DFT results

Calculations on silver bismuth cadmium fluoride (AgBiCdF6) in P-6 with r²SCAN yield a unit cell volume of 117.5 Å³ and a number of formula units Z of 1.

With LDA, we obtain for GeTaCSn in P3m1 a cell volume V (4 atoms) of 72.93 Å³.

With r2SCAN+rVV10, we obtain for NbAuCuCsTe4 in Pna21 a conventional cell volume (Z = 4) of 1047 Å³ and a volume per atom of 32.71 Å³.

Calculations on intermetallic TiTaPtAl5 in Pmm2 with r²SCAN yield a unit cell volume (8 atoms) of 124.5 Å³.